copper magnesium oxide CuMg₇O₈ (space group P4/mmm) / r²SCAN+U / volume of the unit cell 148.8 Å³ / number of formula units Z 1
beta-Cu₂P₂O₇ / vdW-DF3-opt2 / volume of the unit cell 246.0 Å³ / number of atoms in the cell 22 / volume per atom 11.18 Å³
OsAl (space group P4/nmm) / GGA-PBE / unit cell volume (4 atoms) 56.60 Å³
lanthanum copper sulfide La₂CuS₄ (space group I4/mmm) / PBE+D3(BJ) / unit cell volume 297.9 Å³ / number of atoms in the cell 14
L12 La₃In / PET-OMat-S (machine-learned potential) / unit cell volume 130.6 Å³ / number of atoms in the cell 4
iron silicide FeSi (space group F4̄3m) / GGA-PBE / volume of the conventional unit cell (8 atoms) 140.6 Å³ / volume per atom 17.57 Å³
BeZn2O3 (space group Imm2) / HSE / unit cell volume 119.6 Å³ / number of atoms in the cell 12
cesium palladium cadmium sulfide CsPd₅CdS₂ (space group P4/mmm) / GGA-PBEsol / unit cell volume 170.8 Å³ / number of formula units Z 1